DFT results

compound; symmetry; functional; result
Ba2ZnIn3Al4; P-4m2; r2SCAN; "electrons per atom (filled shells, Ba 5p) 5.9; band centre from the Fermi level (filled shells, Ba 5p) -13.71 eV; electrons per atom (filled shells, Zn 3d) 10; band centre from the Fermi level (filled shells, Zn 3d) -7.29 eV; electrons per atom (filled shells, In 5s) 1.1; band centre from the Fermi level (filled shells, In 5s) -6.06 eV"
Mg₂ScCd; I4/mmm; r2SCAN; calculated band gap 0.00 eV